Simulation summary

crystal & space group & method & remark & result \\
\hline
Sr₂OI₂ & Ibam & PBE & - & volume of the unit cell (20 atoms) 660.8 Å³; volume per atom 33.04 Å³ \\
IrNbSi & F4̄3m & r2SCAN & - & conventional cell volume (12 atoms) 207.4 Å³ \\
Ga₅Ru₆Fe & Cmmm & r2SCAN & - & volume of the conventional unit cell 320.9 Å³; number of formula units Z 2 \\
ZrScMg & P4/nmm & PBEsol & - & volume of the conventional unit cell (6 atoms) 135.5 Å³ \\
TiZrGeSi₃ & C2 & HSE06 & - & volume of the conventional unit cell (12 atoms) 187.3 Å³ \\
RuMo & Cmmm & r2SCAN & - & unit-cell volume 117.0 Å³; number of formula units Z 4 \\
ZnInGaO4 & R3m & r2SCAN & - & unit-cell volume (hexagonal axes, 21 atoms) 244.4 Å³; volume per atom 11.64 Å³ \\
Al₄NiMoRu₂ & P4mm & r2SCAN & - & conventional cell volume 107.0 Å³; number of atoms in the cell 8 \\
Cs₂₀As₄PoS₁₅F₈ & Cm & r2SCAN & - & unit cell volume 3534 Å³; number of atoms in the cell 96 \\
MnZnAl4Te8 & C2 & PBEsol & - & conventional cell volume 840.1 Å³; number of atoms in the cell 28 \\
Pd₁₀NbTa & C2/m & HSE06 & - & volume of the unit cell 363.1 Å³; number of atoms in the cell 24 \\
TaSiCSn & Pmm2 & PET-OMat-S (machine-learned potential) & - & volume of the unit cell (4 atoms) 68.37 Å³; volume per atom 17.09 Å³ \\
AlMnMg & Pmmm & HSE06 & doubtful & unit-cell volume (3 atoms) 62.86 Å³; volume per atom 20.95 Å³ \\
LaB3O6 & C2/c & r2SCAN & - & unit cell volume (Z = 4) 422.0 Å³ \\
Sn₂Pd₂Ba & C2/m & r²SCAN+SOC & - & volume of the conventional unit cell 253.3 Å³; number of atoms in the cell 10 \\
Mg2Ni & C2/m & r²SCAN+rVV10 & - & unit-cell volume (Z = 2) 97.51 Å³ \\
Ni₂Sc₃Si₄ & C2/m & r2SCAN & - & cell volume (18 atoms) 278.8 Å³ \\
La2TiNiO6 & R-3 & PET-OMat-S (machine-learned potential) & - & volume of the unit cell (hexagonal axes) 369.8 Å³; number of formula units Z 3 \\
Bi3GaTe6 & C2/m & r²SCAN+rVV10 & - & conventional cell volume 1401 Å³; number of atoms in the cell 40 \\
Cu₄Ag₅ & I4/mmm & PBEsol & doubtful: two programs disagree under PBEsol & volume of the conventional unit cell 258.7 Å³; number of formula units Z 2 \\
CTe2 & P42/mnm & HSE06+D3 & - & volume of the unit cell 242.1 Å³; number of formula units Z 2; volume per atom 40.35 Å³ \\
alpha-stannous sulfide & Pnma & SevenNet-0 (machine-learned potential) & - & volume of the conventional unit cell (8 atoms) 205.2 Å³; volume per atom 25.65 Å³ \\
Zr2HfN3 & Immm & PET-OMat-S (machine-learned potential) & - & unit cell volume (12 atoms) 143.7 Å³ \\
InCoHf & Cmcm & r2SCAN & - & unit-cell volume 219.2 Å³; number of atoms in the cell 12 \\